First-principles data

Crystal	Space group	Functional	La 5d electron count per atom (filled states)	Lanthanum 5d band centre (filled states only, Fermi level at zero) [eV]	La 4f electron count per atom (filled states)	Lanthanum 4f band centre (filled states only, Fermi level at zero) [eV]	Zn 3d electron count per atom (filled states)	Zinc 3d band centre (filled states only, Fermi level at zero) [eV]
tetragonal La5Zn2Si	I4/mcm, tetragonal	r²SCAN	2.4	-1.34	0.1	-0.84	9.9	-7.10